Computed values

tetragonal sodium calcium vanadium oxide (Na2CaV4O12) in P4/nbm, #125 by r²SCAN => vibrational entropy (50 K) 27 J/(mol K), vibrational entropy (100 K) 103 J/(mol K), vibrational entropy (200 K) 262 J/(mol K), vibrational entropy (298 K) 390 J/(mol K), vibrational entropy (600 K) 665 J/(mol K), vibrational entropy (1000 K) 893 J/(mol K)